First-principles data

CsRb2AlF6 in F-43m | r2SCAN | total magnetic moment: 0.00 μB/formula unit
Mg3MnTe4 in P-4m2 | r2SCAN | magnetic moment: 0.00 μB per formula unit
Rb4MoSe2S2 in Cmm2 | HSE06@PBE (remark: another spin order may be lower) | total spin moment: 2.00 μB per formula unit
VSnSe4 in P2/m | PBE+D3(BJ) (remark: another spin order may be lower) | total spin moment: 0.80 μB/formula unit
Mg2CdSe3 in Cc | HSE06 | total magnetic moment: 0.00 μB/formula unit
K2Ba in P63/mmc | r2SCAN+rVV10 (remark: the magnetic order is undecided) | magnetic moment: 0.26 μB/formula unit
Sc2CO in Fd-3m | r2SCAN | total magnetic moment per formula unit: 0.00 μ_B
Zr2Pt7Au in C2/m | r2SCAN | net magnetic moment: 0.00 μB/formula unit
BeAl2Po4 in I-4 | r2SCAN+rVV10 | net magnetic moment: 0.00 μB per formula unit
NbSeBr in R3m | r2SCAN | total magnetic moment per formula unit: 0.50 μB
Cs2OsCl4F2 in I4/mmm | r2SCAN+rVV10 | total magnetic moment: 0.00 μB/formula unit
Ga2Se2S in R3m | r2SCAN+rVV10 | magnetic moment: 0.00 μB per formula unit
MnFeSe2 in P-4m2 | rev-vdW-DF2 (remark: other calculations of this phase find no net moment) | total magnetic moment: 3.03 μB/formula unit
Pb2Bi2Fe2ZrTiO12 in C2 | PBEsol (remark: not the ground state) | total magnetic moment: 10.0 μB/formula unit
Na6MnAs4 in P63mc | PBE (remark: another spin order may be lower) | magnetic moment: 1.02 μB per formula unit
AgZn5C3 in P1 | r2SCAN | net magnetic moment: 0.00 μB/formula unit
tetragonal LiMnO2 in I41/amd | r2SCAN | total magnetic moment: 0.00 μB per formula unit
KLi2Gd2As3 in R-3m | r2SCAN | magnetic moment per formula unit: 0.00 μB
InMnOSe in P4/nmm | r2SCAN (remark: another spin order may be lower) | total magnetic moment: 3.87 μB/formula unit
MgCu2 in Fd-3m | r2SCAN | total spin moment: 0.00 μB per formula unit
YWN3 in Pnma | r2SCAN | net magnetic moment: 0.00 μB/formula unit
Ti2VPd in P4/mmm | r2SCAN | magnetic moment: 0.00 μB per formula unit
CuZn10Mn13Te24 in C222 | r2SCAN+rVV10 | net moment: 14.00 μB/formula unit
FeAu4Cu3 in Pmmm | PBEsol+SOC (remark: another spin order may be lower) | net moment: 2.99 μB/formula unit
Na3SrBiO5 in P-1 | r2SCAN | magnetic moment: 0.00 μB/formula unit
VO2(M) | r2SCANh | magnetic moment per formula unit: 0.00 μB
MgHf3N4 in Pm-3m | r2SCAN | magnetic moment per formula unit: 0.00 μB
Ba4Ti6O13N in I4/mmm | r2SCAN | magnetic moment per formula unit: 0.00 μB
MnRh4Ir in Cmmm | r2SCAN | net magnetic moment: 2.00 μB/formula unit
B2 CaO | r2SCAN | net magnetic moment: 0.00 μB per formula unit
Li2SnTe2 in P-3m1 | r2SCAN+rVV10 | net magnetic moment: 0.00 μB per formula unit
La5AuTe4 in I4/m | r2SCAN+rVV10 | magnetic moment: 0.00 μB per formula unit